Task: estimate the r2SCAN result for As6Ba2O11 (P-1, triclinic).
Answer: me* at 9° from the (100) plane normal 1.7 m_e, electron effective mass along a direction 2° from [001] 4.8 m_e and effective electron mass along b* 49 m_e

Task: estimate the r2SCAN result for O3W (Cmcm, orthorhombic).
Answer: effective mass of electrons along the crystallographic c axis 0.25 m_e, conduction-band effective mass along a 0.82 m_e and electron effective mass along the b axis 0.83 m_e
In experiments on O3W (P21/c), the electron mass is 0.9 m_e (298 K, approximate value).

Q: What does r2SCAN give for O4SnZr (I-4m2, tetragonal)?
A: The electron eff. mass (ab plane) is 0.47 m_e and the effective mass of electrons along the crystallographic c axis is 0.60 m_e.

Task: estimate the r2SCAN result for H6K2O6Zr (R-3, rhombohedral).
Answer: electron eff. mass (ab plane) 6.0 m_e and effective mass of electrons along the crystallographic c axis 3.0 m_e

Task: estimate the r2SCAN result for AgSn2(PO4)3 (R-3c).
Answer: electron eff. mass (ab plane) 0.43 m_e and effective mass of electrons along the crystallographic c axis 0.42 m_e

Q: What does r²SCAN+U+rVV10 give for Rb2LiCrI6 (C2/m)?
A: The electron effective mass along the b axis is 1.4 m_e, the effective mass mn* for electrons 12° away from [10−1] is 24 m_e and the effective mass mn* for electrons 24° away from [101] is 42 m_e.

Task: estimate the r²SCAN+U result for orthorhombic NiO4Pr2 (Cmce, orthorhombic).
Answer: effective mass of electrons along the crystallographic c axis 0.57 m_e, conduction-band effective mass along a 0.76 m_e and electron effective mass along the b axis 2.7 m_e

Q: What does r²SCAN+rVV10 give for Ho3Li4PmTe8 (R-3m, rhombohedral)?
A: The electron eff. mass (ab plane) is 0.38 m_e and the effective mass of electrons along the crystallographic c axis is 0.52 m_e.